First-principles data

ZnSiO$_{3}$ ilmenite (under biaxial strain of -1% in the (10$\bar{1}$0) plane) was studied in rigid-ion Morse (force field), where its energy relative to the unstrained structure equals 2.193 meV per atom and its direction-averaged in-plane stress σ$_{ip}$ (positive for tension) equals -4.011 GPa.
AgAsSe (P$\bar{3}$m1, trigonal) was studied in PBEsol, where its volume equals 25 Å3/atom.
Within r2SCAN, BiBa$_{2}$SbO$_{6}$ (R$\bar{3}$, rhombohedral) is found to have an electron band mass of 0.37 m_0.
Within r2SCAN, AlIr$_{2}$TaLa (I$\bar{4}$m2, tetragonal) is found to have a worst-axis ρ$_{0λ}$ of 19.1 ×10⁻¹⁶ Ω m².
PtAc$_{2}$RaO$_{5}$ (P4/mbm, tetragonal) was studied in r2SCAN, where its average Bader volume per Ra atom equals 27.2 Å³, its average Bader volume per Pt atom equals 19.9 Å³, its average Bader volume per Ac atom equals 20.1 Å³ and its average Bader volume per O atom equals 13.5 Å³.
Y2VIr4Si3 (P-4m2) was studied in r2SCAN, where its elastic shear modulus equals 71.1 GPa, its Young's modulus equals 190 GPa, its Poisson's ratio σ equals 0.33, its density equals 10.7 g/cm^3, its modulus of hydrostatic compression equals 189 GPa and its universal elastic anisotropy index equals 0.17.
Within r2SCAN, InNa$_{3}$Rb$_{2}$O$_{4}$ (Pnnm, orthorhombic) is found to have a b-axis hole mass m$_{h}$,b of 3.5 m_0, a hole effective mass along c of 5.4 m_0 and a hole effective mass along [100] of 38 m_0.
Within r2SCAN+SOC, rock-salt BiY (Fm$\bar{3}$m, cubic) (remark: The undoped crystal's own electrons and holes change the coefficient by 10 μV/K or more up to 10²¹ per cm³ at 300 K, up to 10²¹ at 600 K and up to 10²¹ at 900 K, and the second set's often at heavier doping and lower temperature too. Those values, of which some even have their sign reversed, hang on the overlap, and on giving electrons and holes the same relaxation time. r2SCAN can close a real gap. HSE06 gives these bands no gap) is found to have a n$_{i}$(300 K) of 6.1e+20 cm^-3, a n$_{i}$(600 K) of 6.2e+20 cm^-3 and a n$_{i}$(900 K) of 6.5e+20 cm^-3.